Calculated properties

When SrRhSn$_{3}$ (I4mm, No. 107) is calculated with r2SCAN, the modulus of rigidity (G) is 25.3 GPa, the Young's modulus (Y) is 67.9 GPa, the lateral contraction ratio ν is 0.34, the D$_{calc}$ is 7.07 g/cm^3, the bulk modulus is 70.3 GPa and the universal elastic anisotropy index is 0.12. When TaAu$_{3}$ (Pmmn, No. 59) (at the lattice parameters of ZrAu$_{3}$) is calculated with r2SCAN, the B$_{0}$ is 137 GPa.